First-principles data

Calculations on nickel on the tin site (Ni(Sn)) in orthorhombic Mg2SnGeN4 (Pmn21) with r2SCAN with HSE06 band edges yield a zero phonon line (hole capture at charge -1) of 1.45 eV, a relaxation energy (hole capture at charge -1) of 0.30 eV, a mean phonon energy (hole capture at charge -1) of 68 meV, a lower bound on the Huang Rhys factor (hole capture at charge -1) of 4.4, a classical barrier to nonradiative capture (hole capture at charge -1) of 1.10 eV and an emission peak if radiative (hole capture at charge -1) of 1.15 eV. With r2SCAN with HSE06 band edges, we obtain for fluorine on the oxygen site (F(O)) in dolomite-type BaTi(BO3)2 (R-3) (remark: further charges may be stable; The perfect crystal gains by a distortion that a defect or a carrier set off in another calculation, so it is probably unstable at 0 K, and these numbers are for the undistorted form) a zero phonon line (hole capture at charge 0) of 3.23 eV, a relaxation energy (hole capture at charge 0) of 1.07 eV, a mean phonon energy (hole capture at charge 0) of 99 meV, a classical barrier to nonradiative capture (hole capture at charge 0) of 1.09 eV, an emission peak if radiative (hole capture at charge 0) of 2.16 eV and an emission width at 300 K (hole capture at charge 0) of 0.78 eV. With r2SCAN with HSE06 band edges, we obtain for dysprosium on the calcium site (Dy(Ca)) in orthorhombic CaB4O7 (Pmn21) (remark: further charges may be stable) a zero phonon line (hole capture at charge -2) of 7.67 eV, a relaxation energy (hole capture at charge -2) of 0.92 eV, a mean phonon energy (hole capture at charge -2) of 104 meV, an emission peak if radiative (hole capture at charge -2) of 6.75 eV and an emission width at 300 K (hole capture at charge -2) of 0.74 eV. Calculations on Sn on Te's site in α-TeO2 (P41212) with r2SCAN with HSE06 band edges (remark: further charges may be stable) yield a zero phonon line (hole capture at charge -1) of 2.31 eV, a relaxation energy (hole capture at charge -1) of 1.09 eV, a mean phonon energy (hole capture at charge -1) of 47 meV, a lower bound on the Huang Rhys factor (hole capture at charge -1) of 23.4 and an emission peak if radiative (hole capture at charge -1) of 1.21 eV. With r2SCAN with HSE06 band edges, we obtain for manganese on the calcium site (Mn(Ca)) in cuspidine (Ca4Si2O7F2) (site multiplicity 4, Wyckoff letter e, coordinates 0.03 0.08 0.32) a zero phonon line (electron capture at charge +1) of 4.03 eV, a relaxation energy (electron capture at charge +1) of 2.22 eV, a mean phonon energy (electron capture at charge +1) of 67 meV, a classical barrier to nonradiative capture (electron capture at charge +1) of 0.37 eV, an emission peak if radiative (electron capture at charge +1) of 1.82 eV and an emission width at 300 K (electron capture at charge +1) of 0.98 eV. With r2SCAN with HSE06 band edges, we obtain for manganese on the calcium site (Mn(Ca)) in β-Ca2SiO4 (site multiplicity 4, Wyckoff letter e, coordinates 0.02 0.0 0.3) (remark: further charges may be stable) a zero phonon line (electron capture at charge +1) of 4.61 eV, a relaxation energy (electron capture at charge +1) of 2.24 eV, a mean phonon energy (electron capture at charge +1) of 62 meV, an emission peak if radiative (electron capture at charge +1) of 2.37 eV and an emission width at 300 K (electron capture at charge +1) of 0.96 eV. With r2SCAN+rVV10 with HSE06 band edges, we obtain for a vacancy on the sulfur sublattice (V(S)) in α-SnS (Pnma) (remark: further charges may be stable) a zero phonon line (electron capture at charge +2) of 0.70 eV, a relaxation energy (electron capture at charge +2) of 0.60 eV, a mean phonon energy (electron capture at charge +2) of 10 meV, a lower bound on the Huang Rhys factor (electron capture at charge +2) of 62.2 and a classical barrier to nonradiative capture (electron capture at charge +2) of 0.00 eV. Calculations on a calcium antisite on the zirconium site (Ca(Zr)) in gittinsite (CaZrSi2O7) with r2SCAN with HSE06 band edges yield a zero phonon line (electron capture at charge -1) of 4.30 eV, a relaxation energy (electron capture at charge -1) of 1.35 eV, a mean phonon energy (electron capture at charge -1) of 77 meV, a lower bound on the Huang Rhys factor (electron capture at charge -1) of 17.6, a classical barrier to nonradiative capture (electron capture at charge -1) of 1.62 eV and an emission peak if radiative (electron capture at charge -1) of 2.96 eV. With r2SCAN+rVV10 with HSE06 band edges, we obtain for interstitial Pt in PtO2 (P63mc) (remark: further charges may be stable) a zero phonon line (electron capture at charge +2) of 1.99 eV, a relaxation energy (electron capture at charge +2) of 0.22 eV, a mean phonon energy (electron capture at charge +2) of 34 meV, a classical barrier to nonradiative capture (electron capture at charge +2) of 3.49 eV, an emission peak if radiative (electron capture at charge +2) of 1.77 eV and an emission width at 300 K (electron capture at charge +2) of 0.27 eV. With r2SCAN with HSE06 band edges, we obtain for a native tellurium interstitial (Te(i)) in rhombohedral Mg3TeO6 (R3) (remark: further charges may be stable) a zero phonon line (electron capture at charge +4) of 2.63 eV, a relaxation energy (electron capture at charge +4) of 1.66 eV and a classical barrier to nonradiative capture (electron capture at charge +4) of 0.14 eV. With r2SCAN with HSE06 band edges, we obtain for potassium on the barium site (K(Ba)) in monoclinic BaZn2(AsO4)2 (P21/c) a zero phonon line (electron capture at charge 0) of 3.71 eV, a relaxation energy (electron capture at charge 0) of 1.19 eV, a mean phonon energy (electron capture at charge 0) of 59 meV, a lower bound on the Huang Rhys factor (electron capture at charge 0) of 20.2, a classical barrier to nonradiative capture (electron capture at charge 0) of 1.32 eV and an emission peak if radiative (electron capture at charge 0) of 2.51 eV. Calculations on fluorine on the oxygen site (F(O)) in alumotantite (AlTaO4) (Wyckoff position 8d at (0.23, 0.19, 0.08)) with r2SCAN with HSE06 band edges (remark: further charges may be stable) yield a zero phonon line (hole capture at charge 0) of 4.50 eV, a relaxation energy (hole capture at charge 0) of 0.87 eV, a mean phonon energy (hole capture at charge 0) of 93 meV, a lower bound on the Huang Rhys factor (hole capture at charge 0) of 9.4, a classical barrier to nonradiative capture (hole capture at charge 0) of 3.76 eV and an emission peak if radiative (hole capture at charge 0) of 3.62 eV. With r2SCAN+rVV10 with HSE06 band edges, we obtain for a vacancy on the molybdenum sublattice (V(Mo)) in 2H-MoSe2 (P63/mmc) a zero phonon line (electron capture at charge 0) of 0.94 eV, a relaxation energy (electron capture at charge 0) of 0.13 eV, a mean phonon energy (electron capture at charge 0) of 18 meV, a lower bound on the Huang Rhys factor (electron capture at charge 0) of 7.4, a classical barrier to nonradiative capture (electron capture at charge 0) of 1.24 eV and an emission peak if radiative (electron capture at charge 0) of 0.81 eV. Calculations on tungsten on the niobium site (W(Nb)) in triclinic Sc11Nb3O24 (P1) (site at 0.61 0.08 0.78, multiplicity 1, Wyckoff letter a) with r2SCAN with HSE06 band edges (remark: further charges may be stable) yield a zero phonon line (hole capture at charge 0) of 3.79 eV, a relaxation energy (hole capture at charge 0) of 0.78 eV, a mean phonon energy (hole capture at charge 0) of 86 meV and an emission peak if radiative (hole capture at charge 0) of 3.01 eV. Calculations on oxygen on the fluorine site (O(F)) in rhombohedral ZnSnF6 (R-3) with r2SCAN with HSE06 band edges yield a zero phonon line (hole capture at charge -1) of 4.00 eV, a relaxation energy (hole capture at charge -1) of 1.52 eV, a mean phonon energy (hole capture at charge -1) of 50 meV, a lower bound on the Huang Rhys factor (hole capture at charge -1) of 30.2 and an emission peak if radiative (hole capture at charge -1) of 2.48 eV. Calculations on fluorine on the bromine site (F(Br)) in monoclinic RbAuBr4 (P21/c) (site multiplicity 4, Wyckoff letter e, coordinates 0.11 0.01 0.38) with r2SCAN+rVV10 with HSE06 band edges yield a zero phonon line (electron capture at charge +1) of 2.02 eV, a relaxation energy (electron capture at charge +1) of 0.54 eV, a mean phonon energy (electron capture at charge +1) of 13 meV, a lower bound on the Huang Rhys factor (electron capture at charge +1) of 41.1, a classical barrier to nonradiative capture (electron capture at charge +1) of 1.04 eV and an emission peak if radiative (electron capture at charge +1) of 1.49 eV. With r2SCAN+rVV10 with HSE06 band edges, we obtain for a vacancy on the sulfur sublattice (V(S)) in triclinic Ge4Se3S (P-1) a zero phonon line (hole capture at charge -1) of 0.81 eV, a relaxation energy (hole capture at charge -1) of 0.38 eV, a mean phonon energy (hole capture at charge -1) of 12 meV, a lower bound on the Huang Rhys factor (hole capture at charge -1) of 31.5, a classical barrier to nonradiative capture (hole capture at charge -1) of 0.12 eV and an emission peak if radiative (hole capture at charge -1) of 0.43 eV. Calculations on N vacancy in C10H12CdN4O4 (P-1) (site 2i at 0.23 0.12 0.24) with r2SCAN+rVV10 with HSE06 band edges yield a zero phonon line (hole capture at charge -1) of 2.51 eV, a relaxation energy (hole capture at charge -1) of 0.74 eV, a mean phonon energy (hole capture at charge -1) of 85 meV, a classical barrier to nonradiative capture (hole capture at charge -1) of 1.07 eV, an emission peak if radiative (hole capture at charge -1) of 1.78 eV and an emission width at 300 K (hole capture at charge -1) of 0.61 eV. With r2SCAN with HSE06 band edges, we obtain for a vacancy on the calcium sublattice (V(Ca)) in monoclinic CaS3O10 (P21/c) (remark: further charges may be stable) a zero phonon line (electron capture at charge -1) of 4.41 eV, a relaxation energy (electron capture at charge -1) of 1.47 eV, a mean phonon energy (electron capture at charge -1) of 96 meV, a lower bound on the Huang Rhys factor (electron capture at charge -1) of 15.4, a classical barrier to nonradiative capture (electron capture at charge -1) of 1.48 eV and an emission peak if radiative (electron capture at charge -1) of 2.95 eV. With DD-RSH-CAM, we obtain for carbon on the oxygen site (C(O)) in MgO a zero phonon line (hole capture at charge -1) of 5.21 eV, a relaxation energy (hole capture at charge -1) of 1.24 eV, a mean phonon energy (hole capture at charge -1) of 74 meV, a lower bound on the Huang Rhys factor (hole capture at charge -1) of 16.8, a classical barrier to nonradiative capture (hole capture at charge -1) of 3.19 eV and an emission peak if radiative (hole capture at charge -1) of 3.97 eV. With r2SCAN+rVV10 with HSE06 band edges, we obtain for Sn on Sb's site in orthorhombic Sb2Se3 (Pnma) (site 4c at 0.03 0.25 0.24) (remark: further charges may be stable; The perfect crystal gains by a distortion that a defect or a carrier set off in another calculation, so it is probably unstable at 0 K, and these numbers are for the undistorted form) a zero phonon line (electron capture at charge 0) of 0.56 eV, a relaxation energy (electron capture at charge 0) of 0.31 eV, a mean phonon energy (electron capture at charge 0) of 17 meV, a lower bound on the Huang Rhys factor (electron capture at charge 0) of 18.1 and a classical barrier to nonradiative capture (electron capture at charge 0) of 0.05 eV.